Boltzmann equation in r2SCAN+U gives FeAsO4 (Cmmm, no. 65) (temperature: 300) (remark: without scattering by spins) a mean phonon thermal conductivity κph at 300 K calculated using r2SCAN with a Hubbard U correction of 24.8 W/mK, a κ_lat along the lowest-conductivity axis (T = 300 K, BTE, r²SCAN+U) of 13.32 W/mK and a lattice thermal conductivity anisotropy κ_max/κ_min at 300 K (r2SCAN+U, BTE) of 2.45.